Computed values

DFT-PBEsol run on NbNiSn (F-43m, #216) finished: unit-cell volume (Z = 4) = 209.2 Å³
DFT-PBEsol run on MgNb2O6 (C2/m, #12) finished: unit cell volume = 221.8 Å³, number of formula units Z = 2
DFT-r2SCAN run on CoMo2Si2 (C2/m, #12) finished: volume of the conventional unit cell = 263.1 Å³, number of formula units Z = 4
DFT-PBE run on PrMn2SiC (Cmcm) finished: volume of the conventional unit cell = 294.6 Å³, number of atoms in the cell = 20, volume per atom = 14.73 Å³
DFT-r2SCAN run on LaAlO3 (Imma, #74) finished: volume of the conventional unit cell = 218.2 Å³, number of formula units Z = 4
r2SCAN+SOC run on InGa3AlSb5 (R3m, #160) finished: unit cell volume (hexagonal axes) = 907.1 Å³, number of atoms in the cell = 30
PET-OMAD-S (machine-learned potential) run on HgCd3Zn3Se7 (R3m, #160) finished: unit cell volume (hexagonal axes) = 1079 Å³, number of formula units Z = 3
PBE+D3 run on 4H-SnS2 finished: unit cell volume = 139.7 Å³, number of atoms in the cell = 6
DFT-r2SCAN run on Ni2GaGe3 (P-4m2, #115) finished: cell volume = 90.18 Å³, number of formula units Z = 1, volume per atom = 15.03 Å³
DFT-r2SCAN run on Ni3In2Ag (P6/mmm, #191) finished: conventional cell volume = 100.1 Å³, number of atoms in the cell = 6, volume per atom = 16.68 Å³
DFT-r2SCAN run on NiSc6S6 (R-3) finished: volume of the unit cell (hexagonal axes, Z = 3) = 748.8 Å³
r2SCAN+rVV10 run on Ba3Th3Au6Sb8 (R3, #146) finished: unit cell volume (hexagonal axes, Z = 3) = 1635 Å³
DFT-PBE run on Ca4Bi2O (I4/mmm) finished: volume of the unit cell (14 atoms) = 377.7 Å³, volume per atom = 26.98 Å³
rSCAN run on WGe2 (I4/mmm) finished: unit cell volume (Z = 2) = 90.37 Å³, volume per atom = 15.06 Å³
DFT-HSE06 run on GeS2 (I41/a, #88) finished: volume of the conventional unit cell = 2218 Å³, number of atoms in the cell = 48, volume per atom = 46.20 Å³
DFT-PBEsol run on V3WTe2 (C2/m, #12) finished: volume of the conventional unit cell = 414.7 Å³, number of formula units Z = 4, volume per atom = 17.28 Å³